Calculated properties

VN (space group P63/mmc, No. 194), (20-23)-oriented surface by r2SCAN → surface energy σ 3.02 J m⁻²
L12 PdCu3 (space group Pm-3m, No. 221), (221)-oriented surface by r2SCAN → surface energy σ 1.71 J m⁻²
trirutile CoSb2O6, (210)-oriented surface by r2SCAN (remark: may be polar) → surface energy σ 1.46 J m⁻²
MgRhSb (space group F-43m, No. 216), (111)-oriented surface by r2SCAN → surface energy σ 0.98 J m⁻²